{"compound": "rhombohedral CaSiF₆", "space_group": "R3̄, No. 148", "method": "DFT (r2SCAN)", "unit cell volume (hexagonal axes, Z = 3) [Å³]": 324.2}
{"compound": "tetragonal InFe₂Hf₂", "space_group": "P4/mbm, No. 127", "method": "DFT (r2SCAN)", "remark": "doubtful", "unit cell volume [Å³]": 174.5, "number of atoms in the cell": 10, "volume per atom [Å³]": 17.45}